DFT results

crystal; symmetry; method; result
Sc6Ga5Al; #71; r2SCAN; "unscreened intraband plasma energy 3.61 eV; lowest bare plasma energy over all polarisations 3.47 eV; first (lowest) plasmon energy 14.41 eV; −ε1/ε2 at 633 nm 0.06; fraction of incident sunlight absorbed by an opaque specimen 42 %; daylight transmittance of a 10 nm film 18 %"
CaLaNi2Ga4; #38; r2SCAN; "unscreened intraband plasma energy 3.84 eV; lowest bare plasma energy over all polarisations 3.29 eV; first (lowest) plasmon energy 13.43 eV; −ε1/ε2 at 633 nm 0.13; fraction of incident sunlight absorbed by an opaque specimen 42 %; daylight transmittance of a 10 nm film 30 %"
SrPdCu2Ga; #44; r2SCAN; "unscreened intraband plasma energy 5.05 eV; lowest bare plasma energy over all polarisations 3.88 eV; first (lowest) plasmon energy 11.63 eV; −ε1/ε2 at 633 nm 0.88; fraction of incident sunlight absorbed by an opaque specimen 31 %; daylight transmittance of a 10 nm film 37 %"
Sr4Ga2Si5; #10; r2SCAN; "unscreened intraband plasma energy 3.15 eV; lowest bare plasma energy over all polarisations 2.90 eV; first (lowest) plasmon energy 12.57 eV; fraction of incident sunlight absorbed by an opaque specimen 52 %; daylight transmittance of a 10 nm film 27 %; spectral width of the indefinite-permittivity range 0.00 eV"
Sr2AuO3; #71; r2SCAN; "unscreened intraband plasma energy 3.33 eV; lowest bare plasma energy over all polarisations 0.08 eV; threshold photon energy ħω_ib for interband absorption 2.11 eV; fraction of incident sunlight absorbed by an opaque specimen 66 %; spectral width of the indefinite-permittivity range 1.80 eV"
LaMgPd4Zn2; #166; r2SCAN; "unscreened intraband plasma energy 4.80 eV; lowest bare plasma energy over all polarisations 4.48 eV; −ε1/ε2 at 633 nm 0.93; fraction of incident sunlight absorbed by an opaque specimen 32 %; daylight transmittance of a 10 nm film 37 %; spectral width of the indefinite-permittivity range 0.00 eV"
ScIn4; I4/m; r2SCAN; "unscreened intraband plasma energy 5.73 eV; lowest bare plasma energy over all polarisations 5.39 eV; first (lowest) plasmon energy 11.77 eV; −ε1/ε2 at 633 nm 0.37; fraction of incident sunlight absorbed by an opaque specimen 27 %; daylight transmittance of a 10 nm film 13 %"
Y2Au3Ga2; #12; r2SCAN; "unscreened intraband plasma energy 3.93 eV; lowest bare plasma energy over all polarisations 2.44 eV; first (lowest) plasmon energy 13.07 eV; −ε1/ε2 at 633 nm 0.14; fraction of incident sunlight absorbed by an opaque specimen 41 %; daylight transmittance of a 10 nm film 23 %"
Nb4Ni4Si7; I4/mmm; r2SCAN; "unscreened intraband plasma energy 2.26 eV; first (lowest) plasmon energy 20.97 eV; fraction of incident sunlight absorbed by an opaque specimen 45 %; daylight transmittance of a 10 nm film 25 %; spectral width of the indefinite-permittivity range 0.00 eV; avg. Im ε_inter for λ from 800 to 2500 nm 44"
MgTaB4; #71; r2SCAN; "unscreened intraband plasma energy 5.53 eV; lowest bare plasma energy over all polarisations 4.12 eV; first (lowest) plasmon energy 22.48 eV; fraction of incident sunlight absorbed by an opaque specimen 47 %; daylight transmittance of a 10 nm film 29 %; spectral width of the indefinite-permittivity range 0.00 eV"
EuCuSb; P63/mmc; r2SCAN; "unscreened intraband plasma energy 1.55 eV; lowest bare plasma energy over all polarisations 0.83 eV; first (lowest) plasmon energy 12.86 eV; fraction of incident sunlight absorbed by an opaque specimen 60 %; daylight transmittance of a 10 nm film 20 %; spectral width of the indefinite-permittivity range 0.00 eV"
La2Cu4Ga3Al; #115; r2SCAN; "unscreened intraband plasma energy 4.79 eV; lowest bare plasma energy over all polarisations 4.15 eV; first (lowest) plasmon energy 13.32 eV; −ε1/ε2 at 633 nm 0.16; fraction of incident sunlight absorbed by an opaque specimen 38 %; daylight transmittance of a 10 nm film 32 %"
Ir6Al2B; #225; r2SCAN; "unscreened intraband plasma energy 4.56 eV; fraction of incident sunlight absorbed by an opaque specimen 43 %; daylight transmittance of a 10 nm film 19 %; avg. Im ε_inter for λ from 800 to 2500 nm 30"
CaPt2Zn3; P6/mmm; r2SCAN; "unscreened intraband plasma energy 6.32 eV; lowest bare plasma energy over all polarisations 4.87 eV; first (lowest) plasmon energy 11.83 eV; −ε1/ε2 at 633 nm 1.8; fraction of incident sunlight absorbed by an opaque specimen 32 %; daylight transmittance of a 10 nm film 51 %"
LuScIn; #194; r2SCAN; "unscreened intraband plasma energy 3.03 eV; lowest bare plasma energy over all polarisations 2.75 eV; first (lowest) plasmon energy 13.32 eV; −ε1/ε2 at 633 nm 0.19; fraction of incident sunlight absorbed by an opaque specimen 46 %; daylight transmittance of a 10 nm film 31 %"
Co3IrGa4; #139; r2SCAN; "unscreened intraband plasma energy 4.62 eV; lowest bare plasma energy over all polarisations 3.83 eV; first (lowest) plasmon energy 20.06 eV; fraction of incident sunlight absorbed by an opaque specimen 47 %; daylight transmittance of a 10 nm film 29 %; spectral width of the indefinite-permittivity range 0.00 eV"